Simulation summary

ScZrNiSi2 (space group C2/m) by DFT (r2SCAN) => main component Vzz of the EFG tensor at Sc -0.56 ×10²¹ V/m², η of the EFG at Sc 0.68, magnitude of e²qQ/h at the Sc site 3.00 MHz, highest Sc NQR frequency 0.612 MHz, main component Vzz of the EFG tensor at Zr 4.89 ×10²¹ V/m², η of the EFG at Zr 0.54
C20H40Ag2N2O6S8 (space group P-1) by r2SCAN+rVV10 => nearest-neighbour C–H distance 1.09 Å, nearest-neighbour O–N distance 1.25 Å, nearest-neighbour C–S distance 1.81 Å, nearest-neighbour Ag–S distance 2.49 Å
HfZnAl4 (space group Cmmm) by DFT (r2SCAN) => ρλ along the worst axis 19.0 ×10⁻¹⁶ Ω m²
cubic ZnS(110)/CuAlSe2(110) by r2SCAN+rVV10 with HSE06 band edges => valence band offset ΔEv (positive if lower in the substrate) -1.03 eV
hcp Tl by DFT (r2SCAN) => mean Bader charge on thallium atoms 0.00 e
Y6In2C (space group Fm-3m) by DFT (r2SCAN) => K0 60 GPa
Sc3AlO (space group Pm-3m), +3% biaxial strain in the (111) plane by DFT (r2SCAN) => lattice parameter a 4.446 Å, D_calc 3.365 g/cm^3, average distance from each atom to its closest neighbor 2.398 Å, minimum first-shell coordination distance d_min of O 2.223 Å, largest O–ligand distance in the first coordination shell 2.223 Å, out-of-plane strain ε⊥ for the (111) orientation -1.589 %
K2SnSe3 (space group P-1), (010) surface, ending in K over Se, from the bulk band edges by r2SCAN+rVV10 => surface ionisation energy 4.45 eV
δ-Ni2Si, dilute Pd solute by DFT (r2SCAN) (remark: it replaces Ni) => solution energy E_sol at solute saturation 0.55 eV, change in volume on solute incorporation 5.5 Å³ per solute atom
MnInAlSe4 (space group I-4) by r2SCAN+rVV10 => B/G 2.10, longitudinal speed of sound 3.62 km/s, transverse acoustic velocity 1.95 km/s, average sound speed v_avg 2.18 km/s, Debye temperature θD 218 K, κ_min 0.47 W/mK
Nb3CrC2N2 (space group P3m1), spins alternating (0001) planes by DFT (r2SCAN) => DOS near EF (about ±0.4 eV) 0.374 states/eV per atom, maximum local spin moment 2.253 μB
SrCaO2 (space group R-3m) by DFT (r2SCAN) => average Bader volume of Sr 16.4 Å³, average Bader volume of Ca 12.1 Å³, average Bader volume of O 16.6 Å³
Sr2STe (space group R-3m) by DFT-PBEsol (remark: without LO-TO splitting) => highest-frequency Γ mode without LO–TO splitting 189 cm⁻¹
Tb3ONSe2 (space group C2/m), C_{O} by r2SCAN with HSE06 band edges (remark: further charges may be stable; 4f levels left out) => transition level (0/+4) above Ev 1.32 eV, transition level (0/+4) below Ec 1.61 eV, acceptor level (−1/0) above Ev 1.47 eV, acceptor level (−1/0) below Ec 1.47 eV, double acceptor level (−2/−1) above Ev 2.32 eV, double acceptor level (−2/−1) below Ec 0.61 eV
In4P3Sb (space group P3m1) by PBE0-1/3 => theoretical Eg 1.19 eV
MgZnS2 (space group Pmn2_1) by DFT (r2SCAN) => energy above the convex hull 26 meV per atom, atomization energy per atom 3.58 eV atom⁻¹, D_calc 3.03 g/cm^3